Calculated properties

Crystal  Symmetry  Case  Functional  Result
BaCuGeF  P4/nmm  wavelength: 633, thickness: 10  PBEsol  least plasma energy over polarisations 0.28 eV; width of the clear window above the lowest plasmon 0.00 eV; reflectance at 633 nm 40 %; plasmonic quality −ε1/ε2 at 633 nm 0.00; lightness L* 66; redness a* 9
HfTiGe2  P4/mmm  -  PBEsol  elastic constant C13 37.27 GPa; elastic constant C33 286.1 GPa; elastic constant C44 14.46 GPa; Drude plasma energy (mean over directions) 2.477 eV; Drude plasma energy (in the basal plane) 2.483 eV; Drude plasma energy (along c) 2.466 eV